Simulation summary

Tin-119 Mössbauer spectra of Sr$_2$In$_7$Sn (space group P$\bar{4}$m2) was studied in r2SCAN, where its tin isomer shift referenced to SnO$_2$ or CaSnO$_3$ equals 2.44 mm/s, its nuclear quadrupole splitting of Sn equals 0.98 mm/s, its EFG V$_{zz}$ (Sn) equals -11.8 ×10²¹ V/m² and its quadrupole asymmetry parameter for tin equals 0.00.
Within r2SCAN, tin-119 Mössbauer spectra of Ba$_3$Pd$_3$Sn (space group Cmcm) is found to have a tin isomer shift referenced to SnO$_2$ or CaSnO$_3$ of 1.84 mm/s, a nuclear quadrupole splitting of Sn of 0.63 mm/s, an EFG V$_{zz}$ (Sn) of -7.28 ×10²¹ V/m² and a quadrupole asymmetry parameter for tin of 0.52.
Tin-119 Mössbauer spectra of PdAgSn (space group P4/nmm) was studied in r2SCAN, where its tin isomer shift referenced to SnO$_2$ or CaSnO$_3$ equals 2.05 mm/s, its nuclear quadrupole splitting of Sn equals 0.63 mm/s, its EFG V$_{zz}$ (Sn) equals -7.60 ×10²¹ V/m² and its quadrupole asymmetry parameter for tin equals 0.00.
Tin-119 Mössbauer spectra of Mg$_2$SnSe$_4$ (space group Pnma) was studied in r2SCAN+rVV10, where its tin isomer shift referenced to SnO$_2$ or CaSnO$_3$ equals 1.55 mm/s, its nuclear quadrupole splitting of Sn equals 0.22 mm/s, its EFG V$_{zz}$ (Sn) equals -2.49 ×10²¹ V/m² and its quadrupole asymmetry parameter for tin equals 0.61.
Tin-119 Mössbauer spectra of Mg$_3$RuPd$_2$Sn$_3$ (space group P$\bar{6}$2m) was studied in r2SCAN, where its tin isomer shift referenced to SnO$_2$ or CaSnO$_3$ equals 1.79 mm/s, its nuclear quadrupole splitting of Sn equals 1.04 mm/s, its EFG V$_{zz}$ (Sn) equals -11.6 ×10²¹ V/m² and its quadrupole asymmetry parameter for tin equals 0.71.
Within r2SCAN, tin-119 Mössbauer spectra of Cr$_4$SnGeN$_2$ (space group P$\bar{6}$m2) is found to have a tin isomer shift referenced to SnO$_2$ or CaSnO$_3$ of 1.88 mm/s, a nuclear quadrupole splitting of Sn of 1.85 mm/s, an EFG V$_{zz}$ (Sn) of -22.3 ×10²¹ V/m² and a quadrupole asymmetry parameter for tin of 0.00.
Within r2SCAN, tin-119 Mössbauer spectra of MgFeSnO$_4$ (space group Imma) is found to have a tin isomer shift referenced to SnO$_2$ or CaSnO$_3$ of 0.31 mm/s, a nuclear quadrupole splitting of Sn of 0.78 mm/s, an EFG V$_{zz}$ (Sn) of -8.62 ×10²¹ V/m² and a quadrupole asymmetry parameter for tin of 0.77.
Tin-119 Mössbauer spectra of Cu$_2$HgSnTeS$_3$ (space group Cm) was studied in r2SCAN, where its tin isomer shift referenced to SnO$_2$ or CaSnO$_3$ equals 1.81 mm/s, its nuclear quadrupole splitting of Sn equals 0.26 mm/s, its EFG V$_{zz}$ (Sn) equals -3.00 ×10²¹ V/m² and its quadrupole asymmetry parameter for tin equals 0.46.